Crystal & Symmetry & Method & Result & observed \\
\hline
NbTi2La2CsO10 & P4mm & DFT (r2SCAN) & G 51 GPa; Young's modulus E 129 GPa & - \\
Ir2YO6 & P-31m & DFT (r2SCAN) & G 56 GPa; Young's modulus E 152 GPa & - \\
In2BeMg3Li2Te8 & P-4 & r2SCAN+rVV10 & G 14 GPa; Young's modulus E 38 GPa & - \\
V2GaO4 & Cm & r2SCAN+U & G 79 GPa; Young's modulus E 209 GPa & - \\
defect chalcopyrite Ga2ZnS4 & - & DFT (r2SCAN) & G 32 GPa; Young's modulus E 79.4 GPa & - \\
Al4MnZnSe8 & P-4 & r2SCAN+rVV10 & G 24.8 GPa; Young's modulus E 62.7 GPa; Poisson's coefficient ν 0.27; density ρ 4.22 g/cm^3; bulk modulus (K) 44.3 GPa; A^U 0.98 & - \\
GaZnLiS3 & Cm & r2SCAN+rVV10 & G 27 GPa; Young's modulus E 70 GPa & - \\
RhSnF7 & Imma & DFT (r2SCAN) & G 20 GPa; Young's modulus E 50 GPa & - \\
SnAg3Te4 & I-42m & r2SCAN+rVV10 & G 9.0 GPa; Young's modulus E 25.4 GPa; Poisson's coefficient ν 0.41; density ρ 6.16 g/cm^3; bulk modulus (K) 46.6 GPa; A^U 1.3 & - \\
SnF4 & Cmmm & r2SCAN+rVV10 & G 27.4 GPa; Young's modulus E 67.2 GPa; Poisson's coefficient ν 0.22; density ρ 5.13 g/cm^3; bulk modulus (K) 27.4 GPa; A^U 3.3 & SnF4 (I4/mmm): density 4.78 g/cm³ (292 K) \\
Ca4TiTa3N8 & R-3m & DFT (r2SCAN) & G 155 GPa; Young's modulus E 373 GPa; Poisson's coefficient ν 0.20; density ρ 7.52 g/cm^3; bulk modulus (K) 207 GPa; A^U 0.05 & - \\
K2PdS2 & Immm & DFT (r2SCAN) & G 20.0 GPa; Young's modulus E 51.1 GPa; Poisson's coefficient ν 0.28; density ρ 3.42 g/cm^3; bulk modulus (K) 36.4 GPa; A^U 1.2 & - \\
AlNb3Ti4 & P4/mmm & DFT (r2SCAN) & G 38.3 GPa; Young's modulus E 104 GPa; Poisson's coefficient ν 0.36; density ρ 5.99 g/cm^3; bulk modulus (K) 120 GPa; A^U 0.92 & - \\
ZrMnSr2Se5 & Cmc2_1 & r2SCAN+rVV10 & G 23.8 GPa; Young's modulus E 60.3 GPa; Poisson's coefficient ν 0.27; density ρ 5.10 g/cm^3; bulk modulus (K) 42.0 GPa; A^U 0.47 & - \\
Ca3PbH2 & Cmcm & DFT (r2SCAN) & G 26.6 GPa; Young's modulus E 64.3 GPa; Poisson's coefficient ν 0.21; density ρ 4.10 g/cm^3; bulk modulus (K) 36.2 GPa; A^U 0.36 & - \\
Mo2Er5O12 & C2 & r2SCAN+U & G 73.9 GPa; Young's modulus E 194 GPa; Poisson's coefficient ν 0.31; density ρ 8.32 g/cm^3; bulk modulus (K) 174 GPa; A^U 0.46 & - \\